Computed values

With r2SCAN+rVV10, we obtain for monoclinic PdSe2O5 in C2/c, #15 an adhesion energy per unit area on Ag(001) calculated with r2SCAN+rVV10 of 0.48 J/m^2, a r2SCAN+rVV10 interfacial energy with Ag(001) of 1.02 J/m^2 and a W_ad/W_coh with Ag(001) (r²SCAN+rVV10) of 0.19.